Computed values

Crystal; Symmetry; Method; Result
CsBF4; I4_1/amd, #141; r2SCAN; "centroid of the occupied Cs p-projected density of states -3.47 eV; gap in the density of states above the Cs p band 1.10 eV"
Pt5Bi8I3; C2/m, #12; r2SCAN+rVV10; formation enthalpy -0.30 eV/atom